Formula; Space group; Functional; Total magnetic moment [μB per formula unit]
bismuth copper oxide (BiCuO2); #11; r2SCAN+rVV10; 0.00